DFT results

Calculations on an Au atom occupying a Pd lattice site in Pd₄CaGe₂ (P4₂/mnm) (1/16 substitution) with DFT (PBEsol) yield a substitution energy of 0.5 eV. With r2SCAN meta-GGA, we obtain for LiY2CuSe4 (P2/m) an ε_∞ (r2SCAN) of 7.02.